calcium lanthanum plutonium nitride CaLaPuN3 in P21/m, No. 11 by DFT (r2SCAN) -> ΔH_f -1.45 eV/atom
Ag(001) on TeO2(101) (paratellurite structure) by r2SCAN+rVV10 with HSE06 band edges -> barrier height Φ_Bn 1.32 eV
barium calcium tungsten oxide in I4/m, No. 87, Tm_Ca by r2SCAN with HSE06 band edges (remark: further charges may be stable) -> emission FWHM at 300 K for hole capture in charge state 0 0.63 eV
BaIr2Al2 intermetallic in P4/nmm, No. 129 by DFT (r2SCAN) -> bulk modulus K 98 GPa
La2ScGaO6 in P21/c by DFT (r2SCAN) -> energy above the convex hull 9 meV/atom, E_coh 6.57 eV/atom, volumetric mass density 6.46 g/cc
Mg1 Rb2 S4 Si1 in Fddd, No. 70 by r2SCAN+rVV10 -> energy separation between the two highest valence bands 0.00 eV
Zr3Ir7Si4 in C2/m by DFT (r2SCAN) -> imaginary part of the dielectric constant due to interband transitions at 0.5 eV 47, imaginary part of the dielectric constant due to interband transitions at 0.75 eV 26, imaginary part of the dielectric constant due to interband transitions at 1 eV 28, imaginary part of the dielectric constant due to interband transitions at 1.25 eV 25, imaginary part of the dielectric constant due to interband transitions at 1.5 eV 25, imaginary part of the dielectric constant due to interband transitions at 2 eV 21
kesterite copper zinc tin selenide, v_Sn, in the growth that favours it most by r2SCAN with HSE06 band edges -> defect formation energy ΔH_D,q (q = -4, E_F = E_V) 6.50 eV